Computed values

Mg-Pt-Zn compound MgPt$_{2}$Zn [#65] by r2SCAN -> quadrupole coupling size (Zn) 7.08 MHz, highest NQR line (Zn) 2.05 MHz
LaAuAl [Pnma] by r2SCAN -> quadrupole coupling size (Al) 2.79 MHz, highest NQR line (Al) 0.792 MHz
KNaIn2Br8 [I-4m2] by r²SCAN+rVV10 -> quadrupole coupling size (Na) 0.425 MHz, highest NQR line (Na) 0.213 MHz
RbMn(NO$_{2}$)$_{3}$ [#146] by r²SCAN+U -> quadrupole coupling size (Mn) 15.6 MHz, highest NQR line (Mn) 4.68 MHz, field gradient Vzz (N) -10.9 ×10²¹ V/m², field gradient's asymmetry (N) 0.31, quadrupole coupling size (N) 5.38 MHz, highest NQR line (N) 4.45 MHz